{"formula": "CuPdSrGe2", "sg": "I-4m2", "case": "under 8 GPa pressure", "xc": "DFT-PBEsol", "lowest q = 0 optical phonon frequency ν_opt (minus sign if imaginary) [cm^-1]": 57.63}